Calculated properties

According to r²SCAN, an Os/InGaP2(001) Schottky contact has a γ_int of 1.51 J/m².
At the r²SCAN level, an Ir2P/3C-SiC(110) Schottky contact shows a γ_int of 1.72 J/m².
According to r²SCAN, a Sc3CoC4/O-terminated diamond(100) Schottky contact has a γ_int of -4.29 J/m².
At the r²SCAN level, a WSi2/Si(100) Schottky contact, with Hf segregated at the interface shows a γ_int of 1.47 J/m².
According to r²SCAN, a RhBi/4H-SiC(0001) Schottky contact has a γ_int of 0.97 J/m².
According to r²SCAN, a TaAl3/AlN(000-1) Schottky contact has a γ_int of 1.85 J/m².
According to r²SCAN, Ag/Nb has a γ_int of 0.723 J/m² and a work of separation W_sep of 2.40 J/m².
According to r²SCAN, a ZrSi/Si(110) Schottky contact, with Sn segregated at the interface has a γ_int of 1.41 J/m².
According to r²SCAN, W on BAs(110) has a γ_int of 2.10 J/m².
According to r²SCAN, a PdCoO2/AlN(0001) Schottky contact has a γ_int of -3.71 J/m².
At the r²SCAN level, Pd on CdZnTe2(110) shows a γ_int of -0.157 J/m².
According to r²SCAN, a NbCrN/AlSb(110) Schottky contact has a γ_int of 0.53 J/m².
At the r²SCAN level, a Hf5Ge3/SiGe(100) Schottky contact shows a γ_int of 0.82 J/m².
According to r²SCAN, a La3S4/β-Ga2O3(001) Schottky contact has a γ_int of -0.82 J/m².
According to r²SCAN, a V3Ir/Cd2SeTe(110) Schottky contact has a γ_int of 1.51 J/m².
According to r²SCAN, an Au2Pb/ZnO(000-1) Schottky contact has a γ_int of 0.80 J/m².
At the r²SCAN level, a PdSi/Si(110) Schottky contact, with Au segregated at the interface shows a γ_int of 0.89 J/m².
According to r²SCAN, a Cd/Ge(100) Schottky contact has a γ_int of 0.64 J/m².
According to r²SCAN, MgAu on β-Ga2O3(001) has a γ_int of -1.67 J/m².
At the r²SCAN level, an ErAs/Ga2AsP(001) Schottky contact shows a γ_int of 1.03 J/m².
According to r²SCAN, a Pt/AlSb(001) Schottky contact has a γ_int of -2.98 J/m².
At the r²SCAN level, a Hf5Ga3/SiGe(110) Schottky contact shows a γ_int of 0.53 J/m².
At the r²SCAN level, a Zr6FeAl2/Si(110) Schottky contact shows a γ_int of 0.21 J/m².
At the r²SCAN level, Re on AlSb(001) shows a γ_int of 1.40 J/m².